First-principles data

We ran r2SCAN on SrNbN2 (strontium niobium nitride) (P4/nmm) and found that its cell volume V is 126.6 Å³ and its number of atoms in the cell is 8.